DFT results

r²SCAN predicts that Zr<sub>2</sub>O(AsO<sub>4</sub>)<sub>2</sub> (space group Cmce) (for T = 600 K) has a Λ<sub>median</sub> of heat-carrying phonons of 2.5 nm, a median group velocity of heat-carrying phonons of 2.8 km s⁻¹ and a median lifetime of heat-carrying phonons of 0.89 ps.